First-principles data

Calculations on LiPr2RhO6 (P21/c) with r2SCAN meta-GGA yield a ΔEf of -2.47 eV per atom.

Calculations on K2SrTa2O7 (I4/mmm) with MACE-MPA-0 (machine-learned potential) yield a ΔEf of -2.90 eV per atom.

Calculations on Ca₄As₃ (Pbam) with r2SCAN+rVV10 yield a ΔEf of -1.38 eV per atom.

Calculations on PtVS₄ (P1) with r2SCAN+rVV10 yield a ΔEf of -0.68 eV per atom.

Calculations on RuTeS (P2₁3) with r2SCAN+rVV10 yield a ΔEf of -0.51 eV per atom.

With PET-OMat-S (machine-learned potential), we obtain for zinc-blende nickel mononitride a ΔEf of 0.38 eV per atom.

With r2SCAN meta-GGA, we obtain for Sr₄FeCuZn₂Ge₄ (P3m1) a ΔEf of -0.49 eV per atom.

With r2SCAN meta-GGA, we obtain for La₂Bi₂Ti₃O₁₂ (Fmm2) a ΔEf of -2.99 eV per atom.

With r2SCAN meta-GGA, we obtain for VRh2 (Pnma) a ΔEf of -0.42 eV per atom.

With r2SCAN meta-GGA, we obtain for Pd₅Ge (Cmmm) a ΔEf of -0.24 eV per atom.

Calculations on ZnPtSn (F-43m) with HSE06 hybrid DFT yield a ΔEf of -0.57 eV per atom.

With r2SCAN+U, we obtain for LiVF₅ (C2/c) a ΔEf of -3.08 eV per atom.